tetragonal Pt5CdSi [P4/mmm]; r2SCAN+rVV10+SOC; unit cell volume 109.5 Å³; number of atoms in the cell 7; volume per atom 15.65 Å³